DFT results

Calculations on tetragonal ZrCu2Al5 (No. 139) with r²SCAN yield an energy above hull of 19 meV/atom, a cohesive energy of 4.30 eV/atom, a states at Fermi level of 0.24 per eV per atom, an unenhanced Sommerfeld coefficient of 4.48 mJ/(mol K²) and a density of 4.88 g/cm³.
With r²SCAN, we obtain for tetragonal Ag2Au4In (No. 139) an energy above hull of 83 meV/atom, a cohesive energy of 3.17 eV/atom, a states at Fermi level of 0.29 per eV per atom, an unenhanced Sommerfeld coefficient of 4.76 mJ/(mol K²), a density of 13.85 g/cm³ and a formation energy with spin-orbit coupling of -0.041 eV/atom.
Calculations on hexagonal NdCdGa (No. 189) with r²SCAN yield an energy above hull of 0.0 meV/atom, a states at Fermi level of 0.13 per eV per atom, an unenhanced Sommerfeld coefficient of 0.90 mJ/(mol K²) and a density of 7.65 g/cm³.
Calculations on orthorhombic BaPdGe3 (No. 63) with r²SCAN yield an energy above hull of 24 meV/atom, a cohesive energy of 4.12 eV/atom, a states at Fermi level of 0.31 per eV per atom, an unenhanced Sommerfeld coefficient of 3.65 mJ/(mol K²) and a density of 7.02 g/cm³.
With r²SCAN, we obtain for Y3Rh2In4 (P-6) an energy above hull of 0.0 meV/atom, a cohesive energy of 4.44 eV/atom, a states at Fermi level of 0.55 per eV per atom, an unenhanced Sommerfeld coefficient of 11.61 mJ/(mol K²) and a density of 7.67 g/cm³.
With r²SCAN, we obtain for orthorhombic TiIr6Zn5 (No. 65) an energy above hull of 42 meV/atom, a cohesive energy of 4.97 eV/atom, a states at Fermi level of 0.37 per eV per atom, an unenhanced Sommerfeld coefficient of 10.4 mJ/(mol K²), a density of 15.45 g/cm³ and a formation energy with spin-orbit coupling of -0.387 eV/atom.
Calculations on orthorhombic ZrTa2P (No. 63) with r²SCAN yield an energy above hull of 33 meV/atom, a cohesive energy of 7.07 eV/atom, a states at Fermi level of 0.41 per eV per atom, an unenhanced Sommerfeld coefficient of 3.84 mJ/(mol K²), a density of 11.51 g/cm³ and a formation energy with spin-orbit coupling of -0.822 eV/atom.
Calculations on Sc3Ir (Cmcm) with r²SCAN yield an energy above hull of 73 meV/atom, a cohesive energy of 5.43 eV/atom, a states at Fermi level of 0.96 per eV per atom, an unenhanced Sommerfeld coefficient of 9.08 mJ/(mol K²), a density of 6.37 g/cm³ and a formation energy with spin-orbit coupling of -0.622 eV/atom.
With r²SCAN, we obtain for rhombohedral PdCu6 (No. 166) an energy above hull of 44 meV/atom, a cohesive energy of 3.94 eV/atom, a states at Fermi level of 0.29 per eV per atom, an unenhanced Sommerfeld coefficient of 4.83 mJ/(mol K²) and a density of 9.61 g/cm³.
With r2SCAN+rVV10, we obtain for InZr2S4 (P2/m) an energy above hull of 43 meV/atom, a cohesive energy of 5.35 eV/atom, a states at Fermi level of 0.35 per eV per atom, an unenhanced Sommerfeld coefficient of 5.74 mJ/(mol K²) and a density of 4.01 g/cm³.
With r²SCAN, we obtain for tetragonal Sr2Au3Ga4Sn (No. 115) an energy above hull of 9 meV/atom, a cohesive energy of 3.44 eV/atom, a states at Fermi level of 0.37 per eV per atom, an unenhanced Sommerfeld coefficient of 8.6 mJ/(mol K²), a density of 8.77 g/cm³ and a formation energy with spin-orbit coupling of -0.609 eV/atom.
Calculations on orthorhombic Zr6InGa3 (No. 63) with r²SCAN yield an energy above hull of 34 meV/atom, a cohesive energy of 5.03 eV/atom, a states at Fermi level of 0.70 per eV per atom, an unenhanced Sommerfeld coefficient of 16.6 mJ/(mol K²) and a density of 6.96 g/cm³.
Calculations on Ti5AlPb2 (I4/mcm) with r²SCAN yield an energy above hull of 0.0 meV/atom, a cohesive energy of 4.32 eV/atom, a states at Fermi level of 0.80 per eV per atom, an unenhanced Sommerfeld coefficient of 14.96 mJ/(mol K²), a density of 7.57 g/cm³ and a formation energy with spin-orbit coupling of -0.253 eV/atom.
With r²SCAN, we obtain for tetragonal LaPd4Sn2 (No. 140) an energy above hull of 19 meV/atom, a cohesive energy of 4.58 eV/atom, a states at Fermi level of 0.48 per eV per atom, an unenhanced Sommerfeld coefficient of 7.84 mJ/(mol K²), a density of 9.51 g/cm³ and a formation energy with spin-orbit coupling of -0.741 eV/atom.
With r²SCAN, we obtain for trigonal Sr2RhGa6 (No. 164) an energy above hull of 111 meV/atom, a cohesive energy of 3.38 eV/atom, a states at Fermi level of 0.40 per eV per atom, an unenhanced Sommerfeld coefficient of 8.55 mJ/(mol K²) and a density of 6.33 g/cm³.
With r²SCAN, we obtain for orthorhombic La3YCu2 (No. 26) an energy above hull of 23 meV/atom, a cohesive energy of 4.07 eV/atom, a states at Fermi level of 0.85 per eV per atom, an unenhanced Sommerfeld coefficient of 12.06 mJ/(mol K²) and a density of 6.39 g/cm³.